Task: estimate the r2SCAN meta-GGA result for MgAl2SiN4 (space group I-4).
Answer: volume of the unit cell (Z = 2) 167.5 Å³ and volume per atom 10.47 Å³

Q: What does r2SCAN meta-GGA give for RhPd3Sb2 (space group #12)?
A: The volume of the unit cell is 208.9 Å³ and the number of atoms in the cell is 12.

Task: estimate the PET-OMat-S (machine-learned potential) result for PbMoF6 (space group #225).
Answer: volume of the unit cell (Z = 4) 711.8 Å³ and volume per atom 22.24 Å³

Task: estimate the DFT (PBEsol) result for In4PSb3 (space group P-4m2).
Answer: volume of the unit cell 257.4 Å³, number of formula units Z 1 and volume per atom 32.18 Å³

Q: What does r2SCAN+rVV10 give for ZrTaV2Se6 (space group #173)?
A: The volume of the unit cell is 1249 Å³, the number of atoms in the cell is 60 and the volume per atom is 20.81 Å³.

Task: estimate the rSCAN result for TaNb2N3 (space group #155).
Answer: volume of the unit cell (hexagonal axes, Z = 3) 197.2 Å³

Q: What does r2SCAN+U give for LiNbVF6 (space group #102)?
A: The volume of the unit cell (18 atoms) is 220.3 Å³.

Q: What does r2SCAN meta-GGA give for Rh7Zn (space group #225)?
A: The volume of the unit cell (32 atoms) is 439.0 Å³.